Task: estimate the DFT-r2SCAN result for Co8 Sc3 Sn1 [P3m1].
Answer: zz component of the Sn electric-field-gradient tensor in its principal axis system 0.77 ×10²¹ V/m² and EFG asymmetry parameter η at the Sn site 0.66

Task: estimate the r2SCAN+U result for Cu2 Ir1 Np1 O8 [Cmmm].
Answer: zz component of the Cu electric-field-gradient tensor in its principal axis system -19.3 ×10²¹ V/m², EFG asymmetry parameter η at the Cu site 0.16, absolute value of eQV_zz/h at the copper nucleus 103 MHz and maximum copper nuclear quadrupole resonance (NQR) frequency 51.6 MHz

Q: What does DFT-r2SCAN give for Cr1 Cu1 Rh6 [P4/mmm]?
A: The zz component of the Cr electric-field-gradient tensor in its principal axis system is -0.68 ×10²¹ V/m², the EFG asymmetry parameter η at the Cr site is 0.00, the absolute value of eQV_zz/h at the chromium nucleus is 2.48 MHz, the maximum chromium nuclear quadrupole resonance (NQR) frequency is 1.24 MHz and the zz component of the Cu electric-field-gradient tensor in its principal axis system is -0.04 ×10²¹ V/m².

Task: estimate the DFT-r2SCAN result for CoIr5 [Amm2].
Answer: zz component of the Co electric-field-gradient tensor in its principal axis system 1.06 ×10²¹ V/m², EFG asymmetry parameter η at the Co site 0.49, absolute value of eQV_zz/h at the cobalt nucleus 10.7 MHz and maximum cobalt nuclear quadrupole resonance (NQR) frequency 2.24 MHz

Task: estimate the r2SCAN+rVV10 result for Y3Sb2S [Immm].
Answer: zz component of the Sb electric-field-gradient tensor in its principal axis system -1.12 ×10²¹ V/m², EFG asymmetry parameter η at the Sb site 0.72, absolute value of eQV_zz/h at the antimony nucleus 14.7 MHz, maximum antimony nuclear quadrupole resonance (NQR) frequency 4.08 MHz, zz component of the S electric-field-gradient tensor in its principal axis system -1.44 ×10²¹ V/m² and EFG asymmetry parameter η at the S site 0.00

Q: What does DFT-r2SCAN give for Cu1 F6 Rb2 Rh1 [Fm-3m]?
A: The zz component of the Rb electric-field-gradient tensor in its principal axis system is 0.00 ×10²¹ V/m², the zz component of the Cu electric-field-gradient tensor in its principal axis system is 0.00 ×10²¹ V/m², the zz component of the Rh electric-field-gradient tensor in its principal axis system is 0.00 ×10²¹ V/m², the zz component of the F electric-field-gradient tensor in its principal axis system is 16.2 ×10²¹ V/m² and the EFG asymmetry parameter η at the F site is 0.00.

Q: What does DFT-r2SCAN give for Au2 In1 Y3 [P4/mmm]?
A: The zz component of the In electric-field-gradient tensor in its principal axis system is -5.45 ×10²¹ V/m², the EFG asymmetry parameter η at the In site is 0.00, the absolute value of eQV_zz/h at the indium nucleus is 102 MHz and the maximum indium nuclear quadrupole resonance (NQR) frequency is 17.0 MHz.

Q: What does DFT-r2SCAN give for P2 Ti1 Y1 [R-3m]?
A: The zz component of the P electric-field-gradient tensor in its principal axis system is -0.26 ×10²¹ V/m² and the EFG asymmetry parameter η at the P site is 0.00.

Task: estimate the r2SCAN+rVV10 result for Br8 Ca2 Sn1 Sr1 [P2/m].
Answer: zz component of the Sr electric-field-gradient tensor in its principal axis system -1.08 ×10²¹ V/m², EFG asymmetry parameter η at the Sr site 0.73, absolute value of eQV_zz/h at the strontium nucleus 7.96 MHz, maximum strontium nuclear quadrupole resonance (NQR) frequency 1.27 MHz, zz component of the Ca electric-field-gradient tensor in its principal axis system -0.67 ×10²¹ V/m² and EFG asymmetry parameter η at the Ca site 0.94

Task: estimate the DFT-r2SCAN result for AgCrZrS4 [P2/m].
Answer: zz component of the Cr electric-field-gradient tensor in its principal axis system 1.21 ×10²¹ V/m², EFG asymmetry parameter η at the Cr site 0.26, absolute value of eQV_zz/h at the chromium nucleus 4.37 MHz, maximum chromium nuclear quadrupole resonance (NQR) frequency 2.21 MHz, zz component of the Zr electric-field-gradient tensor in its principal axis system -1.54 ×10²¹ V/m² and EFG asymmetry parameter η at the Zr site 0.82

Task: estimate the DFT-r2SCAN result for Ge1 Mg2 Sr1 Zn1 [I4mm].
Answer: zz component of the Sr electric-field-gradient tensor in its principal axis system 3.24 ×10²¹ V/m², EFG asymmetry parameter η at the Sr site 0.00, absolute value of eQV_zz/h at the strontium nucleus 23.9 MHz, maximum strontium nuclear quadrupole resonance (NQR) frequency 3.98 MHz, zz component of the Mg electric-field-gradient tensor in its principal axis system 0.78 ×10²¹ V/m² and EFG asymmetry parameter η at the Mg site 0.63

Task: estimate the r2SCAN+rVV10 result for Ba2 Cu1 S5 U1 [Cmc2_1].
Answer: zz component of the Cu electric-field-gradient tensor in its principal axis system -4.69 ×10²¹ V/m², EFG asymmetry parameter η at the Cu site 0.86, absolute value of eQV_zz/h at the copper nucleus 24.9 MHz and maximum copper nuclear quadrupole resonance (NQR) frequency 13.9 MHz

Q: What does r2SCAN+rVV10 give for C9H12CuN4O4 [P-1]?
A: The zz component of the Cu electric-field-gradient tensor in its principal axis system is -10.9 ×10²¹ V/m², the EFG asymmetry parameter η at the Cu site is 0.08, the absolute value of eQV_zz/h at the copper nucleus is 57.8 MHz and the maximum copper nuclear quadrupole resonance (NQR) frequency is 28.9 MHz.